Simulation summary

1. CrGe2 in I4/mmm: PBEsol unit cell volume (Z = 2) 80.76 Å³
2. YNiAl in P-62m: r2SCAN unit cell volume (9 atoms) 162.5 Å³
3. monoclinic AlNbO<sub>4</sub> in #12: PBE unit cell volume (24 atoms) 290.0 Å³
4. CaTiPt<sub>2</sub>Sn in #119: HISS unit cell volume 204.4 Å³, number of formula units Z 2